compound, space group, functional, result
Ni3Rh, C2/m, r2SCAN, states at the Fermi level per eV per atom of its element (Ni 3d) 1.01; states at the Fermi level per eV per atom of its element (Rh 4d) 0.74
HfZrCu2Si4, P4mm, r2SCAN, states at the Fermi level per eV per atom of its element (Hf 5d) 0.64; states at the Fermi level per eV per atom of its element (Zr 4d) 0.71; states at the Fermi level per eV per atom of its element (Cu 3d) 0.13; states at the Fermi level per eV per atom of its element (Si 3p) 0.24
TiCuGaSi, P4/nmm, r2SCAN, states at the Fermi level per eV per atom of its element (Ti 3d) 1.28; states at the Fermi level per eV per atom of its element (Cu 3d) 0.14; states at the Fermi level per eV per atom of its element (Ga 4s) 0.032; states at the Fermi level per eV per atom of its element (Ga 4p) 0.27; states at the Fermi level per eV per atom of its element (Si 3p) 0.15
orthorhombic intermetallic CeMgRuRh, Pmmm, r2SCAN, states at the Fermi level per eV per atom of its element (Ce 5d) 0.33; states at the Fermi level per eV per atom of its element (Ce 4f) 0.35; states at the Fermi level per eV per atom of its element (Ru 4d) 0.56; states at the Fermi level per eV per atom of its element (Rh 4d) 0.24
Y2Ru5InB2, P4/mbm, r2SCAN, states at the Fermi level per eV per atom of its element (Y 4d) 0.30; states at the Fermi level per eV per atom of its element (Ru 4d) 1.31; states at the Fermi level per eV per atom of its element (In 5s) 0.013; states at the Fermi level per eV per atom of its element (In 5p) 0.26; states at the Fermi level per eV per atom of its element (B 2p) 0.24
tetragonal lanthanum manganese nickel silicide LaMnNiSi2, I-4m2, r2SCAN, states at the Fermi level per eV per atom of its element (La 5d) 0.33; states at the Fermi level per eV per atom of its element (La 4f) 0.064; states at the Fermi level per eV per atom of its element (Mn 3d) 0.37; states at the Fermi level per eV per atom of its element (Ni 3d) 0.47; states at the Fermi level per eV per atom of its element (Si 3p) 0.21
orthorhombic scandium hafnium palladium silicide ScHfPd4Si2, Amm2, r2SCAN, states at the Fermi level per eV per atom of its element (Sc 3d) 0.50; states at the Fermi level per eV per atom of its element (Hf 5d) 0.61; states at the Fermi level per eV per atom of its element (Pd 4d) 0.21; states at the Fermi level per eV per atom of its element (Si 3p) 0.41
rhombohedral intermetallic PtAu2, R-3m, r2SCAN, states at the Fermi level per eV per atom of its element (Pt 5d) 0.69; states at the Fermi level per eV per atom of its element (Au 5d) 0.084